When BaCoOsO6 (P312) is calculated with r2SCAN+U, the vibrational entropy at 50 K is 20.7 J/(mol K), the vibrational entropy at 100 K is 54.9 J/(mol K), the vibrational entropy at 200 K is 122.4 J/(mol K), the vibrational entropy at 298 K is 181.8 J/(mol K), the vibrational entropy at 600 K is 314.1 J/(mol K) and the vibrational entropy at 1000 K is 422.1 J/(mol K).
We ran r²SCAN on Zr4Pd2N (Fd-3m) and found that its vibrational entropy at 50 K is 23.1 J/(mol K), its vibrational entropy at 100 K is 77.0 J/(mol K), its vibrational entropy at 200 K is 165.9 J/(mol K), its vibrational entropy at 298 K is 227.5 J/(mol K), its vibrational entropy at 600 K is 343.7 J/(mol K) and its vibrational entropy at 1000 K is 431.9 J/(mol K).
When the strontium copper chromium sulfide SrCuCrS$_{3}$ (P2$_{1}$/m, no. 11) is calculated with r²SCAN, the vibrational entropy at 50 K is 15.6 J/(mol K), the vibrational entropy at 100 K is 54.0 J/(mol K), the vibrational entropy at 200 K is 126.6 J/(mol K), the vibrational entropy at 298 K is 178.8 J/(mol K), the vibrational entropy at 600 K is 278.4 J/(mol K) and the vibrational entropy at 1000 K is 354.0 J/(mol K).
When the manganese zirconium tin oxide MnZrSnO$_{6}$ (P4$_{2}$nm, no. 102) is calculated with r2SCAN+U, the vibrational entropy at 50 K is 6.3 J/(mol K), the vibrational entropy at 100 K is 30.6 J/(mol K), the vibrational entropy at 200 K is 93.6 J/(mol K), the vibrational entropy at 298 K is 152.1 J/(mol K), the vibrational entropy at 600 K is 284.4 J/(mol K) and the vibrational entropy at 1000 K is 393.3 J/(mol K).